At the SevenNet-l3i5+D3(BJ) (machine-learned potential) level, TaRbOI4 (space group C2) shows a cell volume V of 467.8 Å³, a number of atoms in the cell of 14 and a volume per atom of 33.41 Å³. According to DFT (PBEsol), TiPt2 (space group Immm) has a volume of the unit cell (6 atoms) of 89.72 Å³ and a volume per atom of 14.95 Å³. According to r2SCAN+rVV10, C12H12O4 (space group P21) has a cell volume V (Z = 2) of 464.8 Å³ and a volume per atom of 8.300 Å³. At the rev-vdW-DF2 level, ZrPt2SnS8 (space group P2) shows a cell volume V of 253.2 Å³, a number of atoms in the cell of 12 and a volume per atom of 21.10 Å³. At the PET-OMat-S+D3(BJ) (machine-learned potential) level, Al4CuAg3Te8 (space group P-4) shows a unit cell volume of 467.6 Å³, a number of formula units Z of 1 and a volume per atom of 29.23 Å³. According to r2SCAN+U, LaCrO3 (space group R-3c) has a cell volume V (hexagonal axes, 30 atoms) of 352.8 Å³ and a volume per atom of 11.76 Å³. At the r2SCAN meta-GGA level, GaCo5 (space group Cmmm) shows a unit-cell volume of 136.2 Å³, a number of atoms in the cell of 12 and a volume per atom of 11.35 Å³. At the PET-MAD-S 1.6 (machine-learned potential) level, Zn4SnSe5 (space group I4/mmm) shows a cell volume (20 atoms) of 411.0 Å³. According to r2SCAN meta-GGA, Fr2Ga2As2O (space group C2/m) has a cell volume of 388.5 Å³ and a number of atoms in the cell of 14. According to r2SCAN meta-GGA, MnVO4 (space group C2/c) has a unit-cell volume (24 atoms) of 289.2 Å³ and a volume per atom of 12.05 Å³. According to MACE-MPA-0 (machine-learned potential), GaTi4C2O (space group P-6m2) has a cell volume of 94.85 Å³ and a number of atoms in the cell of 8. At the r2SCAN+rVV10 level, AuPdMn2 (space group Fm-3m) (remark: not the ground state) shows a unit cell volume of 249.9 Å³, a number of atoms in the cell of 16 and a volume per atom of 15.62 Å³. At the DFT-LDA level, W2NbC2N (space group Amm2) shows a conventional cell volume (Z = 2) of 124.5 Å³. At the rev-vdW-DF2 level, Zn4MoTi (space group P4/mmm) shows a cell volume V (Z = 1) of 87.67 Å³ and a volume per atom of 14.61 Å³. According to PBE+D3(BJ), TaWS3Se (space group Cm) has a cell volume (24 atoms) of 443.2 Å³. According to DFT (PBEsol), Li2MgSiSe4 (space group I-42m) has a unit cell volume (16 atoms) of 369.6 Å³ and a volume per atom of 23.10 Å³.